Simulation summary

Compound, Space group, Case, Method, Result
orthorhombic Li2GeSSe2, "Cmc21, orthorhombic", -, PET-OMAD-S (machine-learned potential), mean atomic volume 22.2 Å³ per atom
monoclinic ordered Mg0.75Zn0.25O, "C2/m, monoclinic", +1.6% (010) biaxial strain, PBEsol on HSE06 bands+SOC, "electron mobility averaged over all directions at 300 K 222.0 cm² V⁻¹ s⁻¹; mean electron mobility in the plane of strain at 300 K 227.4 cm² V⁻¹ s⁻¹; electron drift mobility at 300 K, perpendicular to the strain plane 211.2 cm² V⁻¹ s⁻¹"
HgCd2ZnAs4, P21, -, HSE06, calculated minimum vertical gap between the valence and conduction bands 0.72 eV; volumetric mass density 7.10 g/cm3; decomposition energy (negative if stable) 70 meV/atom
monoclinic I2O5, "P21/c, monoclinic", -, r²SCAN, calculated energy gap 3.22 eV
tetragonal Sr2Pd4Ge3Si, "P-4m2, tetragonal", -, r²SCAN, C11 149 GPa; C12 49.5 GPa; C13 77.3 GPa; C33 130 GPa; C44 45.8 GPa; C66 21.2 GPa
monoclinic Rb2CeBr4Cl2, "C2/m, monoclinic", -, HSE06, calculated minimum vertical gap between the valence and conduction bands 2.65 eV; calculated energy gap including spin-orbit interaction 2.50 eV
rhombohedral FrLuSe2, "R-3m, rhombohedral", "(11-20) face, film thickness 4.1 Å", HSE12s, calculated smallest direct gap 3.297 eV
triclinic C12H13ClO4, "P-1, triclinic", -, r²SCAN+rVV10 shifted to the HSE06 gap, refractive index n for 589 nm light polarised at 34° to the c axis 1.62; RI at 589 nm (vibration direction 31° from a) 1.84; n(589 nm) at 16° from the b axis 1.99